Computed values

Within r2SCAN, TcRh5 (P-6m2, No. 187) is found to have a volume of the unit cell of 82.86 Å³ and a number of atoms in the cell of 6.

Ba2Ni2Si (R-3m, No. 166) was studied in r²SCAN+rVV10, where its cell volume V (hexagonal axes, 15 atoms) equals 399.8 Å³.

K2CuAuCl6 (P2_1/c, No. 14) was studied in HSEsol, where its conventional cell volume equals 529.0 Å³, its number of formula units Z equals 2 and its volume per atom equals 26.45 Å³.

orthorhombic iodine was studied in PET-OMAD-S+D3(BJ) (machine-learned potential) (remark: doubtful: it relaxed to a cell whose proportions differ from the given one's by over 8%), where its conventional cell volume equals 282.1 Å³ and its number of atoms in the cell equals 8.

Within r²SCAN+U, cubic perovskite TlNiF3 is found to have a volume of the unit cell (5 atoms) of 68.30 Å³.

Within LDA, YIn3O6 (R3, No. 146) is found to have a unit-cell volume (hexagonal axes) of 388.8 Å³, a number of formula units Z of 3 and a volume per atom of 12.96 Å³.

TiTaRuAl3 (Amm2) was studied in PBEsol, where its volume of the unit cell equals 181.8 Å³ and its number of atoms in the cell equals 12.

Within PBEsol, MgIrH3 (Cmcm) is found to have a unit cell volume (20 atoms) of 170.8 Å³.

Within LDA, zinc silicon nitride (ZnSiN2) (P-6m2, No. 187) is found to have a conventional cell volume of 44.16 Å³ and a number of atoms in the cell of 4.

Within PBEsol, Mn2PtNi5 (Pmmm, No. 47) is found to have a volume of the conventional unit cell of 91.49 Å³, a number of formula units Z of 1 and a volume per atom of 11.44 Å³.

ordered NaBr0.25Cl0.75 (Pm-3m, No. 221) was studied in PBE, where its volume of the conventional unit cell equals 192.8 Å³, its number of atoms in the cell equals 8 and its volume per atom equals 24.10 Å³.

Within PET-OMat-S (machine-learned potential), InAlGa2SbAs3 (Pmm2, No. 25) is found to have a volume of the conventional unit cell of 214.0 Å³ and a number of formula units Z of 1.